DFT results

According to r2SCAN+U, Hf1 O4 V1 [C2/m] has a mean on-site interatomic force constant (IFC) for Hf of 410 N/m, a mean on-site interatomic force constant (IFC) for V of 427 N/m and a mean on-site interatomic force constant (IFC) for O of 233 N/m. According to DFT (r2SCAN), strontium thiogallate [Cccm] has a mean on-site interatomic force constant (IFC) for Sr of 59 N/m, a mean on-site interatomic force constant (IFC) for Ga of 191 N/m and a mean on-site interatomic force constant (IFC) for S of 135 N/m. According to DFT (r2SCAN), O3 Y1 Zr1 [C2] has a mean on-site interatomic force constant (IFC) for Y of 244 N/m, a mean on-site interatomic force constant (IFC) for Zr of 267 N/m and a mean on-site interatomic force constant (IFC) for O of 172 N/m. At the DFT (r2SCAN) level, Ca1 O11 P2 Ta2 [C2/c] shows a mean on-site interatomic force constant (IFC) for Ca of 124 N/m, a mean on-site interatomic force constant (IFC) for Ta of 562 N/m, a mean on-site interatomic force constant (IFC) for P of 997 N/m and a mean on-site interatomic force constant (IFC) for O of 326 N/m.